DFT results

compound; space group; theory; calculated offset of the absorption onset above the band gap [eV]; photon energy hν at the 10 per micron onset of direct absorption [eV]; α at 589 nm (direct transitions only) [per μm]; ideal solar cell efficiency η (thickness L = 0.5 μm, direct absorption) [%]
Ba3MnFe2O8; P-3m1; r2SCAN+U shifted to the HSE06 gap; 0.19; 2.60; 0.00; 9.7
Mn2ScInO6; R3; r2SCAN+U shifted to the HSE06 gap; 0.19; 1.82; 52; 24.6
SrAgNiF6; P2_1/c; r2SCAN+U shifted to the HSE06 gap; 0.09; 2.08; 12; 24.9
Tl2ZnPu3O12; C2/m; r2SCAN shifted to the HSE06 gap; 0.03; 2.61; 0.00; 10.4